First-principles data

Crystal & Space group & Case & Functional & Surface ionization energy [eV] \\
\hline
MgNb2O4 & Pbcm, no. 57 & (010)-oriented surface, terminated by half a plane of Mg, with 2 O, 2 Nb, 2 O, Mg and 2 O beneath, from the bulk band edges & HSE06 & 2.04 \\